{"compound": "Li5BO4", "space_group": "Aea2", "method": "r2SCAN+rVV10", "unit cell volume (Z = 4) [Å³]": 314.4, "volume per atom [Å³]": 7.860}
{"compound": "RbSbF6", "space_group": "R-3", "method": "r2SCAN+rVV10", "unit cell volume (hexagonal axes) [Å³]": 368.2, "number of formula units Z": 3, "volume per atom [Å³]": 15.34}
{"compound": "TaCr2AlC2", "space_group": "P63/mmc", "method": "r2SCAN", "conventional cell volume (12 atoms) [Å³]": 141.7}
{"compound": "VBa2O4", "space_group": "Pnma", "method": "r2SCAN+U", "unit cell volume [Å³]": 480.5, "number of formula units Z": 4}
{"compound": "Ba2Y2AsP", "space_group": "Imma", "method": "HSE03", "unit cell volume [Å³]": 877.5, "number of formula units Z": 4}
{"compound": "CaCo2SiGa", "space_group": "I4mm", "method": "HISS", "unit-cell volume [Å³]": 154.7, "number of atoms in the cell": 10}
{"compound": "Al9In3N2", "space_group": "P-3m1", "method": "HSE06", "volume of the unit cell (14 atoms) [Å³]": 244.8}
{"compound": "LuYO3", "space_group": "Pnma", "method": "rev-vdW-DF2", "unit cell volume [Å³]": 269.8, "number of atoms in the cell": 20}
{"compound": "SnSr6GeO2", "space_group": "Imm2", "method": "SevenNet-l3i5 (machine-learned potential)", "unit cell volume [Å³]": 541.7, "number of formula units Z": 2}
{"compound": "AgTlSe", "space_group": "Pnma", "method": "PBE", "volume of the unit cell [Å³]": 304.8, "number of formula units Z": 4}
{"compound": "MoMgO4", "space_group": "C2/c", "method": "LDA", "cell volume V (24 atoms) [Å³]": 261.3}
{"compound": "BiNiLi", "space_group": "F-43m", "method": "r2SCAN+rVV10", "volume of the conventional unit cell [Å³]": 217.7, "number of atoms in the cell": 12}
{"compound": "Ca4Rb3Cs5Cl16", "space_group": "Pmc2_1", "method": "r2SCAN+rVV10", "volume of the unit cell (56 atoms) [Å³]": 1921}
{"compound": "Al4GaIn5P6Sb4", "space_group": "Cm", "method": "SG4", "unit cell volume [Å³]": 1041, "number of formula units Z": 2, "volume per atom [Å³]": 26.03}
{"compound": "Al5As3Sb2", "space_group": "R3m", "method": "MACE-MPA-0 (machine-learned potential)", "unit cell volume (hexagonal axes) [Å³]": 770.3, "number of formula units Z": 3}
{"compound": "Mo2ZrS6", "space_group": "Cm", "method": "PBE+D3(BJ)", "unit cell volume (18 atoms) [Å³]": 328.7}